Within r²SCAN+rVV10, Cs3SrMg2Cl9 (space group P-3m1) is found to have a m*_DOS (electrons) of 0.40 m_0, an effective density of states for electrons at T = 300 K of 6.4e+18 cm⁻³, an E_CB2 − E_CB1 of 0.80 eV, an effective mass of holes of 2.4 m_0, a hole DOS effective mass of 8.5 m_0 and an effective DOS Nv (T = 300 K) of 6.3e+20 cm⁻³.

Within r²SCAN, RhPS (space group Pca2_1, no. 29) is found to have a m*_DOS (electrons) of 1.6 m_0, an effective density of states for electrons at T = 300 K of 5.1e+19 cm⁻³, an E_CB2 − E_CB1 of 0.06 eV, an effective mass of holes of 0.67 m_0, a hole DOS effective mass of 2.6 m_0 and an effective DOS Nv (T = 300 K) of 1.1e+20 cm⁻³.